First-principles data

NbS (space group P-3m1, #164), Mo_Nb defect, sublattice concentration 1/18 by TM (remark: doubtful: it includes the strain energy of another functional's geometry) => substitutional energy 1.3 eV
CdPaRb2Se4 (space group P2/m, #10) by r²SCAN+rVV10 => electron DOS mass m_de 10 m_0, conduction band effective density of states N_c at 300 K 8.4e+20 per cm³, energy offset of the next same-spin conduction band 0.05 eV, hole density-of-states effective mass 16 m_0, valence-band effective DOS at 300 K 1.7e+21 per cm³, spacing between the uppermost valence band and the next one of like spin 0.06 eV
Ga9ScY2 (space group P4/mmm, #123) by r2SCAN meta-GGA => spectral width of the indefinite-permittivity range 0.00 eV, average interband ε₂ between 800 and 2500 nm 33
CoO9Se3Sr2 (space group P-1, #2) by r²SCAN+U => E_form -1.8 eV atom⁻¹
CaCoMoO6Sr (space group P4_2/m, #84) by SevenNet-l3i5 (machine-learned potential) => volume 12 A^3/atom
AmFeO3 (space group Pnma, #62) by r²SCAN+U => main component V_zz of the EFG tensor at Fe 1.25 ×10²¹ V/m², asymmetry parameter of the electric field gradient at Fe 0.81
Ag2AuBa3 (space group Cmmm, #65) by r2SCAN meta-GGA => number of electrons in occupied 5p states per Ba atom 6.0, E_F-referenced center of mass of the occupied Ba 5p partial DOS -14.39 eV, number of electrons in occupied 4d states per Ag atom 9.9, E_F-referenced center of mass of the occupied Ag 4d partial DOS -4.93 eV, number of electrons in occupied 5d states per Au atom 9.8, E_F-referenced center of mass of the occupied Au 5d partial DOS -4.51 eV
LiO6TiV2 (space group P1, #1) by r²SCAN+U shifted to the HSE06 gap => n (λ = 589 nm, E at 44° to b) 2.70, n (λ = 589 nm, E at 56° to b) 2.83, 589 nm refractive index along an indicatrix axis inclined at 10° to a 2.99